Simulation summary

## In2Ga6P6SbAs (space group P1)
GFN1-xTB (tight binding) results
volume of the unit cell: 381.5 Å³
number of formula units Z: 1
volume per atom: 23.84 Å³

## HgCrF8 (space group R-3)
r²SCAN+rVV10 results
volume of the unit cell (hexagonal axes): 405.9 Å³
number of formula units Z: 3

## PbNi2O3 (space group Cmmm)
DFT-PBEsol results
remark: doubtful
volume of the unit cell (Z = 2): 159.7 Å³

## Cs2MgI4 (space group P2_1/m)
PET-MAD-S 1.6+D3(BJ) (machine-learned potential) results
volume of the unit cell (Z = 2): 657.3 Å³

## Hg3Bi4Sb2 (space group P-1)
r²SCAN+rVV10 results
volume of the unit cell (18 atoms): 553.9 Å³

## TiTaN2 (space group P-6m2)
DFT-PBEsol results
volume of the unit cell: 39.58 Å³
number of formula units Z: 1

## AgAuSn8 (space group C222)
SevenNet-0 (machine-learned potential) results
remark: doubtful: it relaxed to a cell whose proportions differ from the given one's by over 8%
volume of the unit cell: 533.5 Å³
number of formula units Z: 2

## fcc Ir (space group Fm-3m)
GFN1-xTB (tight binding) results
volume of the unit cell (4 atoms): 60.95 Å³

## PdHgPb4 (space group I422)
PET-OMat-S (machine-learned potential) results
volume of the unit cell: 328.7 Å³
number of formula units Z: 2

## CoB (space group Cmcm)
DFT (r2SCAN) results
volume of the unit cell: 61.08 Å³
number of atoms in the cell: 8

## La2Pd2GeAs (space group P-6m2)
BEEF-vdW results
volume of the unit cell (6 atoms): 139.8 Å³

## Ti3Nb3C4Si2 (space group P3m1)
AM05 results
volume of the unit cell (12 atoms): 147.2 Å³
volume per atom: 12.27 Å³

## V3Cr7W2 (space group Immm)
BEEF-vdW results
volume of the unit cell (Z = 2): 307.2 Å³

## SnSiO4 (space group P2_1)
SevenNet-l3i5 (machine-learned potential) results
volume of the unit cell: 201.0 Å³
number of formula units Z: 2

## Ir4MgZnHf2 (space group I4/mmm)
PET-MAD-S 1.6 (machine-learned potential) results
volume of the unit cell: 250.8 Å³
number of atoms in the cell: 16

## Sc8Ti9PtB36 (space group R-3m)
DFT (r2SCAN) results
volume of the unit cell (hexagonal axes): 1489 Å³
number of atoms in the cell: 162

## Mg4Zn4SeTe7 (space group Pmm2)
DFT (r2SCAN) results
volume of the unit cell: 484.3 Å³
number of formula units Z: 1

## CsCl-type RhIn (space group Pm-3m)
DFT (r2SCAN) results
volume of the unit cell: 32.94 Å³
number of atoms in the cell: 2

## LuRh2PtB (space group P4/mmm)
AM05 results
volume of the unit cell (5 atoms): 71.68 Å³

## Ti2NbCu6Al3 (space group P4/mmm)
DFT (r2SCAN) results
remark: doubtful
volume of the unit cell (Z = 1): 163.6 Å³

## alpha-Ti
EAM (force field) results
volume of the unit cell: 35.74 Å³
number of atoms in the cell: 2
volume per atom: 17.87 Å³

## Mn2InSbO6 (space group P-1)
r²SCAN+U results
volume of the unit cell: 251.0 Å³
number of atoms in the cell: 20

## SnGe5Si2 (space group Cmm2)
rVV10 results
volume of the unit cell: 402.9 Å³
number of atoms in the cell: 16

## Ti4ZrV3C4 (space group R3m)
r²SCAN+SOC results
volume of the unit cell (hexagonal axes): 462.3 Å³
number of atoms in the cell: 36

## cubic GaAs
DFT (LDA) results
volume of the unit cell: 179.8 Å³
number of formula units Z: 4

## epsilon-Cu3Sn (space group Pmmn)
DFT (r2SCAN) results
volume of the unit cell: 112.2 Å³
number of atoms in the cell: 8

## Ir2PdZn4 (space group I4/mmm)
DFT (r2SCAN) results
volume of the unit cell (14 atoms): 210.1 Å³

## HfAlN (space group P4/nmm)
DFT (LDA) results
volume of the unit cell (Z = 2): 77.91 Å³

## MgCd4S3TeSe (space group Pm)
DFT-PBEsol results
volume of the unit cell (20 atoms): 533.8 Å³

## Ti4Fe (space group I4/m)
vdW-DF-cx results
volume of the unit cell: 150.1 Å³
number of formula units Z: 2
volume per atom: 15.01 Å³

## Cs2HgSiTe4 (space group I-42m)
r²SCAN+rVV10 results
volume of the unit cell (16 atoms): 600.0 Å³
volume per atom: 37.50 Å³

## Nb2W (space group I4/mmm)
PET-OMAD-S (machine-learned potential) results
volume of the unit cell: 101.4 Å³
number of formula units Z: 2